DFT results

According to r²SCAN, CsBaGa2Sn2 [P63/mmc, hexagonal] has a unit-cell volume of 420.0 Å³ and a number of atoms in the cell of 12.
According to r²SCAN0, Ba2Sr2As2O [I4/mmm, tetragonal] has a volume of the conventional unit cell of 412.4 Å³ and a number of atoms in the cell of 14.
According to r²SCAN, ScSbO4 [Pnc2, orthorhombic] has a conventional cell volume (12 atoms) of 139.3 Å³.
According to EAM (force field), MgPd6Au [P4/mmm, tetragonal] has a unit cell volume of 125.4 Å³, a number of formula units Z of 1 and a volume per atom of 15.68 Å³.
According to GGA-PBE, SnSe2O6 [Pa-3, cubic] has a cell volume (Z = 4) of 585.2 Å³.
According to r²SCAN+rVV10, Rb6CuZnNb3Te12 [P-1, triclinic] has a volume of the unit cell of 1758 Å³ and a number of atoms in the cell of 46.
At the MACE-MPA-0 (machine-learned potential) level, thorite (thorium silicate) shows a unit cell volume of 330.6 Å³ and a number of atoms in the cell of 24.
According to MACE-MPA-0 (machine-learned potential), NaMnP [P4/nmm, tetragonal] has a unit cell volume (6 atoms) of 102.5 Å³.
According to PET-OMat-S (machine-learned potential), L12 VPt3 has a cell volume of 60.10 Å³ and a number of atoms in the cell of 4.
At the rev-vdW-DF2 level, WSTe [P63mc, hexagonal] shows a volume of the conventional unit cell of 127.4 Å³ and a number of formula units Z of 2.
According to SevenNet-0 (machine-learned potential), Cu2Pt2NiAl5 [Amm2, orthorhombic] has a conventional cell volume (Z = 2) of 275.0 Å³.
According to GGA-PBE, bcc iron [Im-3m, cubic] has a unit cell volume (2 atoms) of 22.97 Å³.